Simulation summary

At the rSCAN level, rocksalt barium telluride shows a cell volume of 352.4 Å³ and a number of formula units Z of 4.